Calculated properties

MgCdSi₂As₄ [No. 82], holes in the valence band / HSE06 + spin-orbit coupling / thermopower at 600 K for a doping level of 1e+18 cm⁻³ 587 μV/K / thermopower at 600 K for a doping level of 1e+19 cm⁻³ 395 μV/K / thermopower at 600 K for a doping level of 1e+20 cm⁻³ 233 μV/K / thermopower at 600 K for a doping level of 1e+21 cm⁻³ 113 μV/K
SrCaIrAl [No. 160] / r2SCAN+rVV10 / ρλ figure of merit along the worst transport axis 22.7 ×10⁻¹⁶ Ω m²
Mn₄InGaC₂ [No. 187] / DFT-r2SCAN / absolute value of the nuclear quadrupole coupling constant of gallium 41.4 MHz / highest-frequency Ga NQR line 20.7 MHz / zz component of the C electric-field-gradient tensor in its principal axis system 0.49 ×10²¹ V/m² / C-site field-gradient asymmetry parameter 0.00
BaCu₂As₂ [No. 129] / DFT-PBEsol / cell volume per atom 19.1 Å3/atom
TiMnRuGa [No. 216] / DFT-r2SCAN / d ln μ/d ln V of the magnetic moment μ 1.55 / bulk modulus 145 GPa
Pd₂ZrAl [No. 166] / DFT-r2SCAN / closest Pd–Al contact distance 2.70 Å / closest Pd–Zr contact distance 2.75 Å
Sr₂MgTeO₆ [No. 12], substitutional F on the O site, site 8j at 0.02 0.26 0.28 / r2SCAN with HSE06 band edges (remark: further charges may be stable) / zero-phonon transition energy for hole capture by the q = -1 defect 3.55 eV / relaxation energy for hole capture in charge state -1 1.40 eV / mean phonon energy E_ph for capture of a hole by the -1 charge state 62 meV / Huang–Rhys factor (lower bound) for hole capture in the -1 charge state 22.7 / classical barrier for nonradiative hole capture in charge state -1 0.82 eV / E_em (radiative h⁺ capture, initial charge -1) 2.15 eV
Sr3CuTe2O9 [P-3m1] / DFT-r2SCAN / cell volume per atom 13.4 Å3/atom
BaRuRhAs₂ [No. 119] / DFT-r2SCAN / average Ba Bader charge 1.34 e / average Ru Bader charge -0.12 e / average Rh Bader charge -0.32 e / average As Bader charge -0.45 e
Sr₆TaO₈ [No. 225] / DFT-r2SCAN / cell volume per atom 17.7 Å3/atom
SrHgO₂ [No. 166] / DFT-r2SCAN / vibrational frequency with the highest IR intensity 612 cm-1 / integrated IR intensity (strongest peak) 961 km/mol / total intensity of the IR-active modes 1671 km/mol / frequency of the highest polar LO mode 721 cm-1
Rb₂Pd₃Se₄ [No. 70], substitutional N on the Se site, in the growth that favours it most / r2SCAN+rVV10 with HSE06 band edges / formation energy at the VBM for charge state +1 3.13 eV / formation energy at the VBM for charge state 0 3.19 eV / formation energy at the VBM for charge state -1 4.18 eV
Y₂Rh₅CuB₂ [No. 127] / DFT-r2SCAN / zz component of the Y electric-field-gradient tensor in its principal axis system 9.30 ×10²¹ V/m² / Y-site field-gradient asymmetry parameter 0.62 / zz component of the Cu electric-field-gradient tensor in its principal axis system 0.28 ×10²¹ V/m² / Cu-site field-gradient asymmetry parameter 0.00 / absolute value of the nuclear quadrupole coupling constant of copper 1.49 MHz / highest-frequency Cu NQR line 0.744 MHz
Mn₂FeGaAl₂ [No. 38] / DFT-r2SCAN / bulk modulus B_0 112 GPa
KGaSe₂ [No. 15] / DFT-r2SCAN / electronic band gap at the r2SCAN level without SOC 2.46 eV
BaCaCuO₃ [No. 12] / DFT-r2SCAN / elastic tensor component C46 9.9 GPa
delta-TaN [No. 225], dilute Mn impurity / DFT-r2SCAN (remark: it replaces Ta) / E_sol at the solubility limit -0.77 eV / ΔV on adding the solute -2.0 Å³ per solute atom / magnetic moment m of the solute 3.9 μB
rocksalt HgTe [No. 225], (210) face, HgTe-terminated, with HgTe beneath / r2SCAN+rVV10 / mean tensile surface stress (τ_11 + τ_22)/2 0.1 N/m
Ca2Ta3N6 [P-31m] / DFT-r2SCAN / theoretical VBM–CBM gap 0.00 eV
Ag₂SeF₆ [No. 136] / DFT-r2SCAN / separation between the self-trapped electron level and the bottom of the conduction band 3.16 eV / electron self-trapping energy 1.46 eV / small electron polaron binding energy on a metal or metalloid site 0.00 eV
NiAs-type MgSe / DFT-r2SCAN / lowest zone-center optical phonon frequency (negative if imaginary) 126.1 cm-1 / isotropic average of the lattice thermal conductivity tensor at 300 K 4.965 W/(m K) / lattice contribution to the thermal conductivity normal to the c axis at 300 K 4.363 W/(m K) / c-axis κ_lat at 300 K 6.168 W/(m K) / isotopically pure lattice thermal conductivity κ_pure at 300 K, averaged over x, y and z 5.134 W/(m K)
Y2Pd3Ga5 [Ibam] / DFT-r2SCAN / volume-normalized absorption cross section of a small nanosphere in water (400–700 nm) 18 μm²/μm³ / volume-normalized absorption cross section of a small nanosphere in water (700–1350 nm) 5.5 μm²/μm³
GeH3BrClF [Pnma] / rVV10 / cell volume per atom 18.8 Å3/atom
Ba₃Al₂P₄ [No. 15] / r2SCAN+rVV10 / cell volume per atom 27.6 Å3/atom
alpha-BiTaO₄, Ta vacancy, in the growth that favours it most / r2SCAN with HSE06 band edges / formation energy at the VBM for charge state +2 4.29 eV / formation energy at the VBM for charge state 0 6.90 eV / formation energy at the VBM for charge state -1 8.40 eV / formation energy at the VBM for charge state -2 9.59 eV / formation energy at the VBM for charge state -3 11.24 eV
LaIn₂Bi₂ [No. 63] / r2SCAN+rVV10 / formation energy from the elements -0.52 eV atom⁻¹
Ba₂PtZn₃Ge₄ [No. 115] / DFT-r2SCAN / Bader volume averaged over Ba sites 25.1 Å^3 / Bader volume averaged over Pt sites 24.6 Å^3 / Bader volume averaged over Zn sites 16.8 Å^3 / Bader volume averaged over Ge sites 22.4 Å^3
Rb2LaScS4 [P-3m1], on the lattice of Rb2YScS4 / DFT-r2SCAN / lowest zone-center optical phonon frequency (negative if imaginary) 52.99 cm-1 / relative permittivity ε_r (electronic contribution, averaged over directions) 4.913 / n_∞ (orientational average) 2.217 / optical anisotropy Δn (n_e − n_o) -0.257
PO₂F [No. 19] / r2SCAN and r2SCAN+rVV10 / max. EO coefficient r_ij 0.51 pm/V / maximum n³r 1.78 pm/V / largest n³r divided by the dielectric constant along the field 0.44 pm/V
Ni₁₂GeSb₃ [No. 123] / DFT-r2SCAN / Fermi-level density of states 0.77 per eV per atom
NaC₄N₃ [No. 2] / DFT-r2SCAN / distance to the convex hull 304 meV per atom / cohesive energy per atom 5.62 eV atom⁻¹ / density 1.52 g/cc
HfNiGe [F-43m] / DFT-HSE06 / theoretical E_g^dir 1.704 eV / reciprocal of the direction-averaged inverse hole effective mass 0.431 m0